Computed values

Ca3Au2Ge in Cmmm; r2SCAN; colour CIELAB (L*): 81; colour CIELAB (a*): -2; colour CIELAB (b*): 11; colour CIELAB (C*): 11
Ni5Cu in P4/mmm; r2SCAN; mean Bader charge (Ni): 0.00 e; mean Bader charge (Cu): 0.02 e